DFT results

Within HISS, NpPt2Ge2 in #139 (remark: not the ground state; doubtful: it relaxed to a cell whose proportions differ from the given one's by over 8%) is found to have a conventional cell volume of 189.2 Å³ and a number of atoms in the cell of 10. Within SevenNet-l3i5 (machine-learned potential), CdZnSn2Sb4 in I-4 is found to have a unit cell volume (16 atoms) of 551.8 Å³. Within MACE-MPA-0+D3(BJ) (machine-learned potential), HfPt2Se6 in C2/m is found to have a unit cell volume of 403.0 Å³ and a number of atoms in the cell of 18. TaRuIrCo in #47 was studied in PET-OMat-S (machine-learned potential), where its unit cell volume equals 56.15 Å³ and its number of formula units Z equals 1. post-perovskite sodium trifluorozincate in #63 was studied in r2SCAN, where its volume of the conventional unit cell equals 225.4 Å³ and its number of atoms in the cell equals 20. ZrSn3S8 in #166 was studied in rVV10, where its unit cell volume (hexagonal axes) equals 861.8 Å³, its number of atoms in the cell equals 36 and its volume per atom equals 23.94 Å³. ZrNiZnAl in P-3m1 was studied in r²SCAN+rVV10, where its unit cell volume (Z = 2) equals 123.3 Å³. Within r²SCAN+rVV10, Zr4GaN2 in #63 is found to have a volume of the unit cell (28 atoms) of 435.1 Å³. wurtzite zinc telluride in #186 was studied in revPBE+D3(BJ), where its conventional cell volume equals 111.6 Å³ and its number of formula units Z equals 2. Within B1WC, MoN2 in P-6m2 is found to have a unit cell volume of 27.60 Å³, a number of formula units Z of 1 and a volume per atom of 9.198 Å³. Within PET-OMat-S (machine-learned potential), Cu12Al3Sn in #187 is found to have a volume of the unit cell (Z = 1) of 206.6 Å³ and a volume per atom of 12.91 Å³. PtS2O8 in C2/m was studied in rev-vdW-DF2, where its unit cell volume (22 atoms) equals 290.7 Å³. Fe3N2 in #62 was studied in PBEsol, where its cell volume V equals 164.3 Å³ and its number of atoms in the cell equals 20. tellurium(IV) oxide (TeO2) in #225 was studied in HSE06, where its unit cell volume equals 148.6 Å³ and its number of formula units Z equals 4. Sc4RuZnGa2 in #166 was studied in r2SCAN, where its unit cell volume (hexagonal axes) equals 428.9 Å³, its number of atoms in the cell equals 24 and its volume per atom equals 17.87 Å³. Within r2SCAN, Na2TiO3 in #148 is found to have a cell volume (hexagonal axes, 36 atoms) of 398.5 Å³. Zr6FeGa5 in Immm was studied in PBEsol, where its volume of the conventional unit cell (Z = 2) equals 425.8 Å³. Within r2SCAN, SrCu2 in P6/mmm is found to have a cell volume V of 66.03 Å³, a number of atoms in the cell of 3 and a volume per atom of 22.01 Å³. Within r2SCAN, C2Sn5Pb in #25 is found to have a unit cell volume (Z = 1) of 205.9 Å³. PbCdTe2 in P3m1 was studied in PBE, where its volume of the unit cell (Z = 1) equals 168.9 Å³. Within PET-OMat-S (machine-learned potential), CoPtSi2 in #123 (remark: doubtful: it relaxed to a cell whose proportions differ from the given one's by over 8%) is found to have a volume of the conventional unit cell of 50.63 Å³, a number of atoms in the cell of 4 and a volume per atom of 12.66 Å³. Within PET-OMat-S (machine-learned potential), LaIrSi3 in I4mm is found to have a cell volume V of 182.8 Å³ and a number of atoms in the cell of 10. BeCdHg3S5 in #160 was studied in SevenNet-l3i5+D3(BJ) (machine-learned potential), where its unit cell volume (hexagonal axes) equals 698.8 Å³, its number of atoms in the cell equals 30 and its volume per atom equals 23.29 Å³. Within HSE06, WAl2 in Cmcm is found to have a unit cell volume of 179.6 Å³ and a number of atoms in the cell of 12.